DFT results

## Ca3SrNb2O9 (space group P-3m1)
DFT-LDA results
unit cell volume (15 atoms): 214.9 Å³
volume per atom: 14.33 Å³

## YAgSSe (space group R-3m)
r2SCAN meta-GGA results
unit cell volume (hexagonal axes): 560.3 Å³
number of atoms in the cell: 24

## Zn4Pd3Ir (space group P4/mmm, No. 123)
r2SCAN meta-GGA results
unit cell volume (8 atoms): 110.3 Å³

## Al2Cu2RhPtTi2 (space group P-4m2, No. 115)
r2SCAN meta-GGA results
unit cell volume (8 atoms): 112.4 Å³

## Cu2Ag2Pt3 (space group C2/m, No. 12)
DFT (PBEsol) results
unit cell volume: 202.7 Å³
number of atoms in the cell: 14

## SnCdFe3 (space group R3m, No. 160)
DFT (PBE) results
unit cell volume (hexagonal axes): 483.7 Å³
number of formula units Z: 6

## Ni2PtPdGeSi (space group P4mm, No. 99)
MACE-MPA-0 (machine-learned potential) results
unit cell volume (Z = 1): 80.37 Å³

## mullite-type Fe4Bi2O9
HSE06 hybrid DFT results
unit cell volume (Z = 2): 410.4 Å³

## Hf3Cu (space group Pm-3m)
optB88-vdW results
unit cell volume: 77.05 Å³
number of formula units Z: 1
volume per atom: 19.26 Å³

## Pd5La2Si3 (space group Cmc21, No. 36)
r2SCAN meta-GGA results
unit cell volume: 764.0 Å³
number of atoms in the cell: 40

## RuCuAl (space group F-43m)
DFT (PBEsol) results
unit cell volume (12 atoms): 176.5 Å³

## RbMgSb (space group P4/nmm)
PET-OMat-S+D3(BJ) (machine-learned potential) results
unit cell volume: 197.2 Å³
number of formula units Z: 2
volume per atom: 32.86 Å³

## NiCaAs2O7 (space group P-1, No. 2)
r2SCAN+U results
unit cell volume (22 atoms): 264.7 Å³
volume per atom: 12.03 Å³

## RuFeCaSiP (space group Imm2, No. 44)
r2SCAN meta-GGA results
unit cell volume (10 atoms): 155.2 Å³

## CuZr2Hf (space group P4/mmm, No. 123)
rMS-RPBEl results
unit cell volume (Z = 1): 79.69 Å³

## InGaAlSb3 (space group Imm2)
PET-OMat-S+D3(BJ) (machine-learned potential) results
unit cell volume (Z = 2): 370.7 Å³

## KLaHf2O6 (space group Amm2)
MACE-MPA-0+D3(BJ) (machine-learned potential) results
unit cell volume (20 atoms): 277.1 Å³

## Bi2Ca5O2 (space group P4/mmm, No. 123)
MS-B86bl results
unit cell volume (Z = 1): 225.9 Å³

## Au2Ag (space group I4/mmm, No. 139)
r2SCAN meta-GGA results
unit cell volume: 104.8 Å³
number of atoms in the cell: 6

## Al4CuMo (space group I4/mmm, No. 139)
r2SCAN meta-GGA results
unit cell volume: 210.0 Å³
number of formula units Z: 2

## YSi2 (space group P6/mmm)
r2SCAN meta-GGA results
unit cell volume (Z = 1): 57.38 Å³

## Mg2PbO4 (space group Fd-3m)
DFT-LDA results
unit cell volume (56 atoms): 643.9 Å³

## ZrSnSe4 (space group P2/m)
PBE+D3(BJ) results
unit cell volume (Z = 1): 150.2 Å³
volume per atom: 25.04 Å³

## Zn6S5Te (space group C2)
DFT (PBEsol) results
unit cell volume: 491.9 Å³
number of formula units Z: 2